DFT results

r2SCAN predicts that the 119Sn Mössbauer spectrum of La2Ni4AuSn3 (P-4m2) has an average Mössbauer isomer shift (IS) referenced to CaSnO3 or SnO2 of 1.72 mm/s.
r2SCAN gives Ca4RhAg (P4/mmm) a Vzz at the Ag nucleus of -0.66 ×10²¹ V/m² and a silver electric field gradient (EFG) asymmetry parameter of 0.00.
r2SCAN predicts that quartz-type AlAsO4 (remark: signs depend on the cell's orientation) has a frequency-doubling coefficient d11 of 0.82 pm/V.
r2SCAN+rVV10 gives MnAl(001) deposited on GaSe(0001) [P63/mmc] (remark: this method failed a lab check: work of separation) a separation work of 0.826 J m⁻².
r2SCAN predicts that Al7AgLa2 (P-4m2, no. 115) has a free-carrier plasma energy without interband screening of 2.48 eV, a minimum unscreened plasma energy over polarizations of 2.12 eV, a ħω of the lowest plasmon of 13.24 eV, a localised surface plasmon Q factor (−ε1/ε2) for 633 nm light of 0.17, a solar absorptance of an opaque sample of 37 % and a daylight transmission at 10 nm thickness of 17 %.
r2SCAN predicts that TaSnScO6 (P42nm, no. 102) has a percent expansion of the a axis for 1% volume expansion of 0.39 and a relative change in cell parameter c (%) for a relative volume change of 1% of 0.21.
r2SCAN+rVV10 predicts that Ag2MgP2S6 (C2/c) has an rms vibrational amplitude of silver along a single axis at T = 0 K of 0.056 Å, an rms vibrational amplitude of magnesium along a single axis at T = 0 K of 0.062 Å, an rms vibrational amplitude of phosphorus along a single axis at T = 0 K of 0.047 Å and an rms vibrational amplitude of sulfur along a single axis at T = 0 K of 0.054 Å.
r2SCAN predicts that YSiF7 (P21/c, no. 14) has an incompressibility of 71 GPa.
LDA predicts that Al3CuPd2 (P-3m1, no. 164) has a DOS near EF (about ±0.2 eV) of 0.209 states/eV per atom.
r2SCAN predicts that GaYH (Cmcm, no. 63) has a magnetization M of 0.00 Bohr magnetons per atom.
SCAN predicts that LiSrN (I4mm, no. 107) has an average electron effective mass of 0.25 mₑ.
r2SCAN predicts that MnNa2RbH6 (P21/c, no. 14) has a me* at 8° from the (100) plane normal of 1.4 mₑ, a me*[010] of 1.8 mₑ and an electron effective mass in a direction tilted 8 degrees from the c axis of 2.5 mₑ.